First-principles data

Formula; Space group; Method; Result
ordered Sc0.2Ga0.4Al0.4N; P1; PET-OMat-S+D3(BJ) (machine-learned potential); "cell volume 187.9 Å³; number of atoms in the cell 20"
Fe2CoNi; P4/mmm; PBEsol; "cell volume (4 atoms) 43.88 Å³; volume per atom 10.97 Å³"
PtAl2In2Ga; P-4m2; r2SCAN+SOC; cell volume (Z = 1) 122.0 Å³
CoAg3Au2Sn8; Pm; r2SCAN; "cell volume (Z = 1) 319.5 Å³; volume per atom 22.82 Å³"
CuMg2AlTe4; I-42m; r2SCAN+rVV10; "cell volume 481.6 Å³; number of atoms in the cell 16; volume per atom 30.10 Å³"
NbZn; Pm-3m; r2SCAN; "cell volume 31.90 Å³; number of atoms in the cell 2"
titanium trialuminide; Cmmm; PBEsol; cell volume (8 atoms) 127.3 Å³
Pd3Te2; R32; r2SCAN+rVV10; "cell volume (hexagonal axes) 317.1 Å³; number of atoms in the cell 15"